We ran r2SCAN with spin–orbit coupling on tetragonal potassium nickel sulfide (KNi2S2) (space group I4/mmm) and found that its orbital moments (spins along c, Ni) is 0.087 μB and its orbital moments (spins along a, Ni) is 0.054 μB.
When orthorhombic V-Co-Ni-Pt compound VCoNiPt (space group Pmmm) is calculated with r2SCAN with spin–orbit coupling, the orbital moments (spins along b, Pt) is 0.039 μB.
We ran r2SCAN with spin–orbit coupling on tetragonal Nb-Fe-Pd compound Nb2FePd9 (space group P4/mmm) and found that its orbital moments (spins along c, Nb) is 0.000 μB.
We ran r2SCAN with spin–orbit coupling on tetragonal iron hemiboride (space group I4/mcm) and found that its orbital moments (spins along a, Fe) is 0.056 μB.
We ran r2SCAN with spin–orbit coupling on Zr3MnRh2 (space group P4/mmm) and found that its orbital moments (spins along c, Rh) is 0.001 μB and its orbital moments (spins along a, Rh) is 0.007 μB.
When WFeNiIr (space group I-4m2) is calculated with r2SCAN with spin–orbit coupling, the orbital moments (spins along c, Fe) is 0.099 μB, the orbital moments (spins along c, Ir) is 0.026 μB and the orbital moments (spins along a, Fe) is 0.080 μB.
We ran r2SCAN with spin–orbit coupling on Ni15CuAl4 (space group P4/mmm) and found that its orbital moments (spins along c, Cu) is 0.008 μB and its orbital moments (spins along a, Cu) is 0.005 μB.
When tetragonal Fe-Cu compound FeCu8 (space group I4/mmm) is calculated with r2SCAN with spin–orbit coupling, the orbital moments (spins along a, Fe) is 0.050 μB.
We ran r2SCAN with spin–orbit coupling on tetragonal Sr4As2N (space group I4/mmm) and found that its orbital moments (spins along a, N) is -0.003 μB.
We ran r2SCAN with spin–orbit coupling on orthorhombic barium copper manganese selenide (BaCuMnSe3) (space group Cmcm) and found that its orbital moments (spins along c, Cu) is 0.007 μB and its orbital moments (spins along a, Cu) is 0.000 μB.
We ran r2SCAN with spin–orbit coupling on VGa (space group P21/m) and found that its orbital moments (spins along b, V) is -0.020 μB.
We ran r2SCAN with spin–orbit coupling on K2MnBr4Cl2 (space group I4/mmm) and found that its orbital moments (spins along c, Mn) is 0.047 μB, its orbital moments (spins along [110], Mn) is 0.017 μB and its orbital moments (spins along [110], Br) is 0.007 μB.
When FeCo3 (space group Fm-3m) is calculated with r2SCAN with spin–orbit coupling, the orbital moments (spins along a, Fe) is 0.044 μB.
We ran r2SCAN with spin–orbit coupling on tetragonal yttrium iron nickel carbide (Y2FeNiC) (space group P4/mmm) and found that its orbital moments (spins along c, Fe) is 0.040 μB, its orbital moments (spins along c, Ni) is 0.054 μB and its orbital moments (spins along a, Ni) is 0.043 μB.
We ran r2SCAN with spin–orbit coupling on cubic Ti-Nb-Mn-Co compound TiNbMnCo (space group F-43m) and found that its orbital moments (spins along a, Ti) is -0.008 μB, its orbital moments (spins along a, Mn) is -0.004 μB and its orbital moments (spins along a, Co) is 0.045 μB.
When orthorhombic Ni-Pd-Au compound NiPd4Au (space group Pmmm) is calculated with r2SCAN with spin–orbit coupling, the orbital moments (spins along c, Ni) is 0.071 μB, the orbital moments (spins along c, Au) is 0.014 μB, the orbital moments (spins along b, Ni) is 0.076 μB and the orbital moments (spins along b, Au) is 0.019 μB.
We ran r2SCAN with spin–orbit coupling on tetragonal Ta-Fe-Pd compound TaFe2Pd (space group P4/mmm) and found that its orbital moments (spins along c, Ta) is -0.053 μB, its orbital moments (spins along c, Pd) is 0.014 μB, its orbital moments (spins along a, Ta) is -0.051 μB and its orbital moments (spins along a, Fe) is 0.049 μB.
We ran r2SCAN with spin–orbit coupling on AcMn3Ga4O12 (space group Im-3) and found that its orbital moments (spins along a, Mn) is -0.011 μB.
We ran r2SCAN with spin–orbit coupling on cubic Sc-Co-In compound Sc12Co6In (space group Im-3) and found that its orbital moments (spins along a, Sc) is -0.002 μB and its orbital moments (spins along a, Co) is 0.032 μB.
When tetragonal Fe-Ru-Al compound FeRu2Al3 (space group P4/mmm) is calculated with r2SCAN with spin–orbit coupling, the orbital moments (spins along c, Fe) is 0.040 μB and the orbital moments (spins along c, Ru) is 0.005 μB.
When tetragonal yttrium chromium platinum silicide (Y2CrPt3Si4) (space group P-4m2) is calculated with r2SCAN with spin–orbit coupling, the orbital moments (spins along a, Y) is -0.001 μB and the orbital moments (spins along a, Cr) is 0.028 μB.
We ran r2SCAN with spin–orbit coupling on orthorhombic Ta-Co-Ni compound TaCoNi2 (space group Pmmn) and found that its orbital moments (spins along c, Co) is 0.073 μB, its orbital moments (spins along c, Ni) is 0.019 μB, its orbital moments (spins along b, Co) is 0.067 μB and its orbital moments (spins along b, Ni) is 0.020 μB.
When ZrTi2Fe (space group P4/mmm) is calculated with r2SCAN with spin–orbit coupling, the orbital moments (spins along c, Zr) is -0.002 μB, the orbital moments (spins along c, Ti) is -0.010 μB and the orbital moments (spins along a, Zr) is -0.002 μB.
When hexagonal Ta-Fe-Co compound Ta2Fe3Co (space group P63/mmc) is calculated with r2SCAN with spin–orbit coupling, the orbital moments (spins along c, Fe) is 0.046 μB, the orbital moments (spins along c, Co) is 0.149 μB, the orbital moments (spins along a, Ta) is -0.007 μB, the orbital moments (spins along a, Fe) is 0.071 μB and the orbital moments (spins along a, Co) is 0.106 μB.